Bi₂MnBa₃O₉ (space group #164)
functional: DFT (r2SCAN)
cell volume: 221.8 Å³
number of atoms in the cell: 15

ZnCd₂PbSe₄ (space group #6)
functional: DFT (PBEsol)
cell volume (Z = 1): 221.0 Å³

Ag₂FePd₃ (space group #123)
functional: DFT (r2SCAN)
volume of the conventional unit cell: 92.31 Å³
number of formula units Z: 1

SnIn₃Co₂Cu₂ (space group #25)
functional: DFT (PBEsol)
unit cell volume (8 atoms): 132.1 Å³

CuPtAsS₂ (space group #36)
functional: DFT (PBEsol)
cell volume V (20 atoms): 343.2 Å³

PbPdAg₂O₄ (space group #119)
functional: SevenNet-0 (machine-learned potential)
volume of the unit cell (Z = 2): 228.6 Å³

Al₅Zr₃ (space group #63)
functional: DFT (r2SCAN)
volume of the conventional unit cell: 585.6 Å³
number of atoms in the cell: 32

CuGeAsS (space group R3m)
functional: DFT (r2SCAN)
unit cell volume (hexagonal axes, Z = 3): 240.6 Å³
volume per atom: 20.05 Å³

tungsten(III) fluoride (space group #227)
functional: r²SCAN+U+rVV10
unit cell volume: 1354 Å³
number of formula units Z: 16
volume per atom: 21.16 Å³

BP (space group R-3m)
functional: GFN1-xTB (tight binding)
conventional cell volume (hexagonal axes, 12 atoms): 145.3 Å³
volume per atom: 12.11 Å³

caesium orthovanadate (space group #121)
functional: DFT (PBE)
volume of the unit cell: 401.6 Å³
number of atoms in the cell: 16
volume per atom: 25.10 Å³

Y₈CN₃S₃ (space group #166)
functional: DFT (r2SCAN)
cell volume V (hexagonal axes): 846.9 Å³
number of atoms in the cell: 45
volume per atom: 18.82 Å³

AlSc₂₂GdTe₁₂S₂₄ (space group #25)
functional: r²SCAN+rVV10
cell volume V: 1493 Å³
number of atoms in the cell: 60
volume per atom: 24.89 Å³

ThFr₂F₆ (space group #71)
functional: DFT (r2SCAN)
unit cell volume: 409.7 Å³
number of atoms in the cell: 18
volume per atom: 22.76 Å³

Sc₃InN₄ (space group #25)
functional: DFT (r2SCAN)
conventional cell volume: 109.7 Å³
number of formula units Z: 1

Zr2VC2N (space group I4/mmm)
functional: BEEF-vdW
unit cell volume (12 atoms): 143.0 Å³
volume per atom: 11.91 Å³